Q: What does r2SCAN meta-GGA give for Sr2PtAuC8 (P-6m2)?
A: The Wulff area fraction of the main facet family is 66 %, the flatness of the crystal's equilibrium form is 5.98, the elongation of the Wulff shape is 1, the sphericity Ψ of the equilibrium particle shape is 0.59 and the formation energy ΔEf for a 5 nm crystallite is -0.140 eV per atom.